compound  space group  method  result
CsRb2BiBr6  P21/c  r2SCAN+rVV10  Bi–Br nearest-neighbor distance 2.86 angstrom; Rb–Br nearest-neighbor distance 3.37 angstrom; Cs–Br nearest-neighbor distance 3.46 angstrom
ScNiAl2  Cmcm  r2SCAN meta-GGA  Ni–Al nearest-neighbor distance 2.42 angstrom; Sc–Ni nearest-neighbor distance 2.62 angstrom
Li3Y3VS8  R-3m  r2SCAN meta-GGA  V–S nearest-neighbor distance 2.45 angstrom; Li–S nearest-neighbor distance 2.67 angstrom; Y–S nearest-neighbor distance 2.70 angstrom
NaLiPbF6  P-31c  r2SCAN meta-GGA  Li–F nearest-neighbor distance 2.03 angstrom; Pb–F nearest-neighbor distance 2.08 angstrom; Na–F nearest-neighbor distance 2.32 angstrom
Ni2RuS4  Imma  r2SCAN meta-GGA  Ni–S nearest-neighbor distance 2.16 angstrom; Ru–S nearest-neighbor distance 2.35 angstrom
ZnSc2Te4  Fd-3m  r2SCAN+rVV10  Zn–Te nearest-neighbor distance 2.64 angstrom; Sc–Te nearest-neighbor distance 2.91 angstrom
La2Tc2O7  Fd-3m  r2SCAN meta-GGA  Tc–O nearest-neighbor distance 2.04 angstrom; La–O nearest-neighbor distance 2.28 angstrom
CePtAl  Pnma  r2SCAN meta-GGA  Pt–Al nearest-neighbor distance 2.62 angstrom; Ce–Pt nearest-neighbor distance 2.92 angstrom
Nb3MnFe8  R3m  r2SCAN meta-GGA  smallest iron–iron separation d_min 2.41 angstrom; Nb–Fe nearest-neighbor distance 2.78 angstrom; Mn–Fe nearest-neighbor distance 2.83 angstrom
Ni6ZnP3  Cmc21  r2SCAN meta-GGA  Ni–P nearest-neighbor distance 2.16 angstrom; Ni–Zn nearest-neighbor distance 2.47 angstrom
NaBa3Tc2O9  P-3m1  r2SCAN meta-GGA  Tc–O nearest-neighbor distance 1.85 angstrom; Na–O nearest-neighbor distance 2.25 angstrom; Ba–O nearest-neighbor distance 2.85 angstrom
La2CuFeO6  C2/m  r2SCAN+U  Fe–O nearest-neighbor distance 1.96 angstrom; Cu–O nearest-neighbor distance 1.99 angstrom; La–O nearest-neighbor distance 2.41 angstrom
LiBaF4  P-1  r2SCAN meta-GGA  Li–F nearest-neighbor distance 1.80 angstrom; Ba–F nearest-neighbor distance 2.64 angstrom
WMoSeS3  P3m1  r2SCAN+rVV10  Mo–S nearest-neighbor distance 2.41 angstrom; W–S nearest-neighbor distance 2.41 angstrom; Mo–Se nearest-neighbor distance 2.51 angstrom
LiPuO2  P21/c  r2SCAN meta-GGA  Li–O nearest-neighbor distance 1.86 angstrom; Pu–O nearest-neighbor distance 2.29 angstrom
Co2PdZn8  Immm  r2SCAN meta-GGA  Co–Zn nearest-neighbor distance 2.48 angstrom; smallest zinc–zinc separation d_min 2.49 angstrom; Pd–Zn nearest-neighbor distance 2.57 angstrom
Fe2Rh5Sn  Pbam  r2SCAN meta-GGA  Fe–Rh nearest-neighbor distance 2.57 angstrom; Rh–Sn nearest-neighbor distance 2.62 angstrom; smallest rhodium–rhodium separation d_min 2.67 angstrom
KSrFeCmO6  F-43m  r2SCAN+U  Fe–O nearest-neighbor distance 1.95 angstrom; shortest Cm–O bond length 2.09 angstrom; K–O nearest-neighbor distance 2.86 angstrom; Sr–O nearest-neighbor distance 2.86 angstrom
HfFeSn  Cmcm  r2SCAN meta-GGA  Fe–Sn nearest-neighbor distance 2.64 angstrom; Hf–Fe nearest-neighbor distance 2.71 angstrom
Pd3Ge2  Cmcm  r2SCAN meta-GGA  Pd–Ge nearest-neighbor distance 2.55 angstrom
Sc3MnRu4  P4/mmm  r2SCAN meta-GGA  Mn–Ru nearest-neighbor distance 2.63 angstrom; Sc–Ru nearest-neighbor distance 2.73 angstrom
MnScInSe3  P21/m  r2SCAN+rVV10  Mn–Se nearest-neighbor distance 2.48 angstrom; Sc–Se nearest-neighbor distance 2.65 angstrom; In–Se nearest-neighbor distance 3.07 angstrom
ScTaFe2  P4/mmm  r2SCAN meta-GGA  Ta–Fe nearest-neighbor distance 2.60 angstrom; Sc–Fe nearest-neighbor distance 2.74 angstrom
ZrNbCAs  P-3m1  r2SCAN meta-GGA  Nb–C nearest-neighbor distance 2.26 angstrom; Zr–C nearest-neighbor distance 2.33 angstrom; Nb–As nearest-neighbor distance 2.66 angstrom
CaPm3Mn4O12  Pm  r2SCAN+U  Mn–O nearest-neighbor distance 1.95 angstrom; Ca–O nearest-neighbor distance 2.34 angstrom; Pm–O nearest-neighbor distance 2.35 angstrom
RbBa2Cr2Cl11  I4/mmm  r2SCAN+U+rVV10  Cr–Cl nearest-neighbor distance 2.32 angstrom; Ba–Cl nearest-neighbor distance 3.30 angstrom; Rb–Cl nearest-neighbor distance 3.50 angstrom
ZnNiFeF6  P42nm  r2SCAN+U  Ni–F nearest-neighbor distance 1.99 angstrom; Zn–F nearest-neighbor distance 2.00 angstrom; Fe–F nearest-neighbor distance 2.03 angstrom